formula & space group & theory & bulk modulus [GPa] \\
\hline
La2Pt6Sn & C2/m & r2SCAN meta-GGA & 149 \\
C7H5I2NO2 & #2 & rVV10 & 15 \\
GaPd6Zr & #123 & r2SCAN meta-GGA & 179 \\
MgV2S4O2 & Cm & DFT (PBEsol) & 25 \\
V3Ta2B6 & #65 & r2SCAN meta-GGA & 291 \\
BePd3 & #63 & r2SCAN meta-GGA & 176 \\
ZnPt6Ba2Si & #166 & r2SCAN meta-GGA & 109 \\
Al2GaYN4 & #8 & PET-OMAD-S (machine-learned potential) & 156 \\
AlCuGeTe4 & #82 & r2SCAN+rVV10 & 39 \\
NiPtLa2B2N2 & #115 & HSE06 hybrid DFT & 170 \\
YScAu & P-62m & r2SCAN meta-GGA & 82 \\
Ba6Rb2Sb5HO & #140 & r2SCAN meta-GGA & 26 \\
GeAsSe & #52 & r2SCAN+rVV10 & 28 \\
Zr2Cd3 & I4/mmm & r2SCAN meta-GGA & 85 \\
Ca3LaSn12 & P4/mmm & r2SCAN meta-GGA & 52 \\
half-Heusler BiNiY & #216 & r2SCAN meta-GGA & 88 \\